DFT results

Within r2SCAN meta-GGA, BaLaAl2Ge2 (barium lanthanum aluminum germanide) [P-3m1, No. 164] is found to have a nearest neighbours (Al–Ge) of 2.48 Å, a nearest neighbours (La–Al) of 3.34 Å and a nearest neighbours (Ba–Ge) of 3.56 Å.

Fe4Pd5Cu intermetallic [P4/mmm, No. 123] was studied in r2SCAN meta-GGA, where its net moment equals 1.42 μB per atom.

Within r2SCAN meta-GGA, Ba2La2NbAs5 (barium lanthanum niobium arsenide) [Pnma, No. 62] is found to have a density of 5.44 g/cm³, an energy above competing phases of 45 meV/atom and a cohesive energy of 4.64 eV/atom.

Within HSE06 hybrid DFT, a Sm-for-Cu substitution in kiddcreekite Cu6SnWS8 (remark: further charges may be stable; 4f levels left out) is found to have a transition level above valence band (+2/+1) of 0.66 eV, a transition level below conduction band (+2/+1) of 0.94 eV, a transition level above valence band (+1/0) of 1.22 eV and a transition level below conduction band (+1/0) of 0.39 eV.

Within r²SCANh, SiSn [P63mc, No. 186] (ε_biax = +2% in the (0001) plane) is found to have a computed smallest direct gap of 0.650 eV, an energy relative to the unstrained cell of 10.19 meV/atom and a mean in-plane stress, positive in tension of 2.922 GPa.

Within r²SCAN+U, BaCu2RhF8 [C2/m] is found to have a field gradient Vzz (Ba) of -12.4 ×10²¹ V/m², a field gradient's asymmetry (Ba) of 0.01, a quadrupole coupling size (Ba) of 70.7 MHz, a highest NQR line (Ba) of 35.3 MHz, a field gradient Vzz (Cu) of 6.63 ×10²¹ V/m² and a field gradient's asymmetry (Cu) of 0.00.

Within r2SCAN meta-GGA, Sc on ZnS(001) is found to have an interface energy of -3.06 J/m².

CaYLiS3 (calcium yttrium lithium sulfide) [C2/m, No. 12] was studied in DD-r²SCANH+SOC, where its computed smallest direct gap equals 3.277 eV.

HfW3S6Te2 [P3m1, No. 156] was studied in DFT-LDA, where its density of states within about 0.4 eV of the Fermi level equals 0.165 states/eV per atom.

Within r2SCAN meta-GGA, GdWO4Br [P-1, No. 2] (at T = 300 K) is found to have a median speed (heat carriers) of 1.4 km/s.

Within MVS, low quartz (SiO2) (applied [0001]–[11-20] shear of +4.5%) (remark: doubtful: the differences between the cells may be largely numerical noise or rounding) is found to have a mean electron mass of 0.52 electron masses. Measurements on SiO2 (amorphous) find an electron mass of 0.5 m_e (film, tunnelling effective mass, thermally grown thin oxide, Fowler-Nordheim tunnelling).

Fr2NaBiBr6 [Fm-3m] was studied in r²SCAN+rVV10, where its energy of formation equals -1.55 eV per atom.